Simulation summary

Within r²SCAN+SOC, Ti2Ge (space group I4/mcm) is found to have a cell volume of 193.7 Å³, a number of formula units Z of 4 and a volume per atom of 16.14 Å³.

Within HSE06+D3, AgHgNO3 (space group Imm2) is found to have a cell volume of 214.0 Å³ and a number of formula units Z of 2.

Within SevenNet-0+D3(BJ) (machine-learned potential), moganite (SiO2) (space group C2/c) is found to have a cell volume of 452.8 Å³ and a number of atoms in the cell of 36.

Within MACE-MPA-0 (machine-learned potential), La2Ga2In2O (space group I4/mmm) is found to have a cell volume (Z = 2) of 354.1 Å³.

MgZrHg (space group P4/nmm) was studied in PET-MAD-S 1.6 (machine-learned potential) (remark: doubtful: it relaxed to a cell whose proportions differ from the given one's by over 8%), where its cell volume (Z = 2) equals 128.8 Å³.

Within PET-OMAD-S (machine-learned potential), ZrSnO4 (space group Cmmm) is found to have a cell volume of 149.7 Å³ and a number of atoms in the cell of 12.

RaSrPb2O6 (space group Pmc21) was studied in r2SCAN meta-GGA, where its cell volume (20 atoms) equals 312.2 Å³ and its volume per atom equals 15.61 Å³.

Mn2RuGaN (space group P4/mmm) was studied in MACE-MPA-0 (machine-learned potential), where its cell volume (Z = 1) equals 58.93 Å³.

Within rev-vdW-DF2, rock-salt ScN (space group Fm-3m) is found to have a cell volume (8 atoms) of 90.86 Å³ and a volume per atom of 11.36 Å³.

lead zirconium oxide (space group P4mm) was studied in DFT (PBE) (remark: doubtful), where its cell volume (5 atoms) equals 74.38 Å³ and its volume per atom equals 14.88 Å³.

Within r2SCAN meta-GGA, SrPd3O4 (space group Pm-3n) is found to have a cell volume of 199.7 Å³ and a number of formula units Z of 2.

CSi3 (space group P3m1) was studied in DFT (PBEsol), where its cell volume (Z = 1) equals 58.00 Å³.

potassium hafnium fluoride (space group P-3m1) was studied in r2SCAN meta-GGA, where its cell volume equals 140.4 Å³ and its number of atoms in the cell equals 9.

ScRh3O6 (space group Pc) was studied in r2SCAN meta-GGA, where its cell volume equals 208.2 Å³, its number of atoms in the cell equals 20 and its volume per atom equals 10.41 Å³.

germanium (space group Ia-3) was studied in DFT (PBEsol), where its cell volume equals 333.5 Å³ and its number of atoms in the cell equals 16.

Within PET-OMat-S+D3(BJ) (machine-learned potential), Ca3PCl3 (space group Pm-3m) is found to have a cell volume (7 atoms) of 179.1 Å³.

Within DFT (PBE), TaPt (space group Pmma) is found to have a cell volume (4 atoms) of 66.00 Å³ and a volume per atom of 16.50 Å³.

delafossite CuGaO2 (space group R-3m) was studied in r²SCAN+D4, where its cell volume (hexagonal axes, 12 atoms) equals 129.4 Å³.

Ti2Pd2GaSb (space group Fdd2) was studied in DFT (PBEsol) (remark: doubtful: it relaxed to a cell whose proportions differ from the given one's by over 8%), where its cell volume (Z = 8) equals 873.1 Å³.

CaCdSi2P4 (space group I-4) was studied in r2SCAN meta-GGA, where its cell volume equals 350.1 Å³ and its number of formula units Z equals 2.

Within r2SCAN meta-GGA, Fe7Ga3 (space group C2/m) is found to have a cell volume of 247.4 Å³ and a number of formula units Z of 2.

Within DFT (PBEsol), RhSn2 (space group Cmce) is found to have a cell volume (Z = 8) of 483.7 Å³.

Within MACE-MPA-0 (machine-learned potential), TiVSi4 (space group P2/c) is found to have a cell volume (12 atoms) of 158.7 Å³.

Within r²SCAN+rVV10, Na2PuGeTe4 (space group P2/m) is found to have a cell volume of 243.9 Å³ and a number of formula units Z of 1.

Mg2LaNbO6 (space group R3) was studied in HISS, where its cell volume (hexagonal axes, Z = 3) equals 356.1 Å³ and its volume per atom equals 11.87 Å³.

Within DFT (PBEsol), Fe7Pt8Ni (space group Cmmm) is found to have a cell volume of 426.6 Å³ and a number of formula units Z of 2.

Ag44O15 (space group P-42m) was studied in r2SCAN meta-GGA, where its cell volume (59 atoms) equals 1018 Å³.

Within r2SCAN meta-GGA, Sc3Hf2Ti3N8 (space group C2/m) is found to have a cell volume (Z = 2) of 344.0 Å³.

Within DFT (PBE), tetragonal potassium metaniobate is found to have a cell volume (5 atoms) of 67.34 Å³ and a volume per atom of 13.47 Å³.

Within r2SCAN meta-GGA, LaRh2SnSi (space group P4/nmm) is found to have a cell volume of 193.9 Å³, a number of atoms in the cell of 10 and a volume per atom of 19.39 Å³.

PbVO2(SeO3)F (space group Pbca) was studied in r²SCAN0, where its cell volume equals 1032 Å³, its number of atoms in the cell equals 72 and its volume per atom equals 14.34 Å³.

Within PET-MAD-S 1.6 (machine-learned potential), Ba4P2O (space group Cmce) is found to have a cell volume of 891.8 Å³ and a number of atoms in the cell of 28.